First-principles data

With PBEsol+DMFT, we obtain for tetragonal V-Mn-Ga compound VMn2Ga (I4/mmm, #139) a largest lasting moment of a d shell in the paramagnet of 1.691 μB, a largest instantaneous moment of a d shell of 2.612 μB and a mass enhancement of the quasiparticles of 3.289. With PBEsol+DMFT, we obtain for orthorhombic Co-Ag compound Co5Ag3 (Pmm2, #25) a largest lasting moment of a d shell in the paramagnet of 1.706 μB and a largest instantaneous moment of a d shell of 1.886 μB. Calculations on K3CrH6 (Fm-3m) with PBEsol+DMFT yield a largest lasting moment of a d shell in the paramagnet of 3.301 μB and a largest instantaneous moment of a d shell of 3.477 μB. With PBEsol+DMFT, we obtain for orthorhombic V-Fe-Pd compound VFePd4 (Cmmm, #65) a largest lasting moment of a d shell in the paramagnet of 2.282 μB and a largest instantaneous moment of a d shell of 2.618 μB. Calculations on tetragonal barium strontium iron oxide (Ba2SrFeO6) (I4/m, #87) with PBEsol+DMFT yield a largest lasting moment of a d shell in the paramagnet of 2.674 μB and a largest instantaneous moment of a d shell of 2.970 μB. Calculations on cubic Ni2Si3Ge (Pn-3m, #224) with PBEsol+DMFT yield a largest lasting moment of a d shell in the paramagnet of 0.036 μB, a largest instantaneous moment of a d shell of 0.973 μB and a mass enhancement of the quasiparticles of 1.067. Calculations on tetragonal SrRuO3 (I4/mcm, #140) (-1% biaxial strain in the (110) plane) with PBEsol+DMFT yield a largest lasting moment of a d shell in the paramagnet of 1.152 μB, a largest instantaneous moment of a d shell of 1.824 μB and a mass enhancement of the quasiparticles of 2.472. With PBEsol+DMFT, we obtain for tetragonal Mn-Fe-Sn compound Mn2FeSn (P4/mmm, #123) (on the lattice of Mn2FeGe) a largest lasting moment of a d shell in the paramagnet of 1.947 μB and a largest instantaneous moment of a d shell of 2.594 μB.